{"formula": "MgTlBi", "sg": "Pnma", "xc": "DFT (r2SCAN)", "unit cell volume (12 atoms) [Å³]": 363.2, "volume per atom [Å³]": 30.27}
{"formula": "UB", "sg": "C2/m", "xc": "DFT-PBE", "conventional cell volume [Å³]": 106.2, "number of atoms in the cell": 8}
{"formula": "BiNbC2", "sg": "R3m", "xc": "PBE+D3(BJ)", "volume of the conventional unit cell (hexagonal axes) [Å³]": 220.1, "number of atoms in the cell": 12}
{"formula": "CaTiO2Se", "sg": "P3m1", "xc": "DFT-PBE", "unit cell volume (Z = 1) [Å³]": 75.71}
{"formula": "Ba2Pt2Au", "sg": "Immm", "xc": "DFT (r2SCAN)", "unit-cell volume (10 atoms) [Å³]": 261.6, "volume per atom [Å³]": 26.16}
{"formula": "Ba2Sb", "sg": "I4/mmm", "xc": "DFT (r2SCAN)", "conventional cell volume (Z = 4) [Å³]": 523.3}
{"formula": "In3GaSe2S2", "sg": "R3m", "xc": "r²SCAN+D3(BJ)", "unit cell volume (hexagonal axes) [Å³]": 639.9, "number of atoms in the cell": 24}
{"formula": "TiGe", "sg": "Immm", "xc": "DFT-PBEsol", "conventional cell volume [Å³]": 276.5, "number of atoms in the cell": 16}
{"formula": "Li3Zn2Sn4", "sg": "P6_3/mmc", "xc": "DFT (r2SCAN)", "unit cell volume (18 atoms) [Å³]": 389.5}
{"formula": "CaLuNH2", "sg": "P-6m2", "xc": "rev-vdW-DF2", "volume of the conventional unit cell (5 atoms) [Å³]": 100.3, "volume per atom [Å³]": 20.05}
{"formula": "PbFeO(BO3)", "sg": "Pnma", "xc": "r²SCAN+U", "conventional cell volume [Å³]": 355.6, "number of formula units Z": 4}
{"formula": "KLaHf2O6", "sg": "Amm2", "xc": "DFT-PBEsol", "conventional cell volume (20 atoms) [Å³]": 272.7}
{"formula": "In3Al2Sb5", "sg": "R3m", "xc": "PET-OMat-S (machine-learned potential)", "unit cell volume (hexagonal axes) [Å³]": 1017, "number of formula units Z": 3, "volume per atom [Å³]": 33.90}
{"formula": "InGaP2N4O2", "sg": "P1", "xc": "DFT-PBEsol", "unit cell volume (10 atoms) [Å³]": 124.8, "volume per atom [Å³]": 12.48}
{"formula": "Eu7Er8TiTe16", "sg": "R-3m", "xc": "r²SCAN+rVV10", "volume of the conventional unit cell (hexagonal axes) [Å³]": 2878, "number of atoms in the cell": 96, "volume per atom [Å³]": 29.98}
{"formula": "LuScSi2O7", "sg": "C2", "xc": "DFT (r2SCAN)", "unit cell volume (22 atoms) [Å³]": 263.3, "volume per atom [Å³]": 11.97}